| Compound | Symmetry | Functional | Result |
|---|---|---|---|
| AcOI | P4/nmm | PBE | volume of the conventional unit cell (Z = 2) 191.1 Å³ |
| ZnAl₃ | C2/m | PBEsol | volume of the conventional unit cell 126.1 Å³; number of atoms in the cell 8 |
| FeGa₃O₆ | R3m | r2SCAN+rVV10 | volume of the conventional unit cell (hexagonal axes, 30 atoms) 321.0 Å³ |
| WRh₄ | I4/mmm | PBEsol | volume of the conventional unit cell (Z = 2) 139.5 Å³ |